{"compound": "InGaS2", "space_group": "Pnma", "method": "r²SCAN+rVV10", "density [g/cm³]": 4.35, "energy above competing phases [meV/atom]": 44, "cohesive energy [eV/atom]": 3.65}
{"compound": "amorphous Hf-Ta-Si-O (cation ratio Hf:Ta:Si = 47:33:20)", "method": "r²SCAN+rVV10", "remark": "a learned potential made the glass", "density [g/cm³]": 7.279, "Young's modulus [GPa]": 104.508, "mean coordination of the cations": 5.620, "mean bond length [Å]": 1.985, "formation energy [eV/atom]": -3.300}